Calculated properties

[r²SCAN+D3(BJ)] CaLaAsTe (R3m, #160): unit cell volume (hexagonal axes, Z = 3) = 367.6 Å³
[DFT-LDA] Ga2AlAs3 (I-4m2, #119): unit cell volume = 266.0 Å³, number of formula units Z = 2, volume per atom = 22.16 Å³
[GGA-PBE] Co3Al2C (P4332): unit cell volume (24 atoms) = 248.6 Å³
[GGA-PBEsol] GeSi5 (P3m1, #156): unit cell volume (Z = 2) = 245.1 Å³, volume per atom = 20.43 Å³
[r²SCAN] Ti4Ge2N7 (R-3m, #166): unit cell volume (hexagonal axes) = 418.9 Å³, number of formula units Z = 3
[GGA-PBEsol] Mo3O7F2 (Amm2, #38): unit cell volume = 671.5 Å³, number of atoms in the cell = 48
[PET-MAD-S 1.6 (machine-learned potential)] ZrSiO4 (zirconium silicate) (F-43m, #216): unit cell volume (Z = 4) = 556.2 Å³
[r²SCAN] spinel cadmium aluminum selenide: unit cell volume = 1283 Å³, number of atoms in the cell = 56
[r²SCAN+U] Ni16Si7PoO32 (P-43m, #215): unit cell volume = 543.2 Å³, number of formula units Z = 1
[r²SCAN] Ca3Mg2Cu2P4 (P-3m1): unit cell volume (11 atoms) = 216.3 Å³
[r²SCANh] Li4Br3Cl (I-42m, #121): unit cell volume = 380.6 Å³, number of formula units Z = 2
[DFT-LDA] Ta2MoS4Se2 (P-6m2, #187): unit cell volume = 171.6 Å³, number of atoms in the cell = 9, volume per atom = 19.07 Å³
[GGA-PBE] Ni3ZnC (Pm-3m): unit cell volume = 53.65 Å³, number of atoms in the cell = 5, volume per atom = 10.73 Å³
[PET-OMat-S+D3(BJ) (machine-learned potential)] 3R-zirconium dichloride: unit cell volume (hexagonal axes) = 189.2 Å³, number of atoms in the cell = 9, volume per atom = 21.02 Å³
[PET-OMat-S (machine-learned potential)] PbHgSeTe (Pmm2, #25): unit cell volume (Z = 1) = 155.7 Å³, volume per atom = 38.93 Å³
[N12] MgHg2O3 (Immm, #71): unit cell volume = 156.2 Å³, number of formula units Z = 2